TiNb2Pt (No. 40); mBEEF; conventional cell volume (Z = 4): 262.4 Å³; volume per atom: 16.40 Å³
ZrAgSi (No. 187); r²SCAN; conventional cell volume (Z = 1): 52.51 Å³